Sr3Mg3N2Sb2 (space group Fmmm) / PET-OMat-S+D3(BJ) (machine-learned potential) (remark: doubtful: the cell and its end members may not have kept one structure) / mixing energy relative to Sr3NSb and Mg3NSb in the Pm-3m structure 69.26 meV atom⁻¹